First-principles data

Task: estimate the r2SCAN+rVV10 result for monoclinic Ga3RbS5 (P2_1/c).
Answer: elastic tensor component C11 72.1 GPa, elastic tensor component C12 12.7 GPa, elastic tensor component C13 9.2 GPa, elastic tensor component C22 33.2 GPa, elastic tensor component C23 17.6 GPa and elastic tensor component C33 37.3 GPa

Q: What does r2SCAN+rVV10 give for the hexagonal YCo5(10-10)/tetragonal TiAlN2(001) [rock salt (100)] interface?
A: The separation work is 3.17 J m⁻², the minimum distance across the interface d_min is 1.97 angstrom and the work function difference (film minus the substrate) is 3.24 eV.

Q: What does r2SCAN+U+rVV10 give for rhombohedral F2NiPt (R-3m)?
A: The first-neighbor distance r(Ni–F) is 1.96 angstrom and the NN Pt–Pt separation is 2.76 angstrom.

Task: estimate the DFT (r2SCAN) result for tetragonal CdCs2SnTe4 (I-4).
Answer: net magnetization 0.0 Bohr magnetons per atom

Task: estimate the DFT (r2SCAN) result for interstitial O in amorphous Si4O5N2 (mean over sites) (remark: the same calculation in HSE06 failed its lab check in oxides; a learned potential made the glass).
Answer: ε(0/1+) − Ev -0.02 eV, ε(1-/0) − Ev 1.98 eV, ε(2-/1-) − Ev 1.76 eV and ε(2-/0) − Ev 1.87 eV

Q: What does r2SCAN+rVV10 give for I41md NbP(103) on Pnnm CuSe2(010)?
A: The separation work is 1.01 J m⁻², the minimum distance across the interface d_min is 2.34 angstrom and the work function difference (film minus the substrate) is -0.23 eV.

Q: What does the study of a defect (r2SCAN, against HSE06's band edges, with one trapped carrier's self-interaction removed) give for lithium at the magnesium position (LiMg) in orthorhombic Mg3O4Zn (Pmmm)?
A: The E_form (mid-gap Fermi level, growth conditions favoring the defect) is -0.55 eV.

Q: What does DFT (r2SCAN) give for BaB2S3O13 (Pnma)?
A: The αe is 2.90, the electron polaron binding energy is 180 meV, the electron polaron mass is 1.1 m_e, the Fröhlich coupling constant α for holes is 14.0 and the effective LO phonon energy ħω_LO is 60 meV.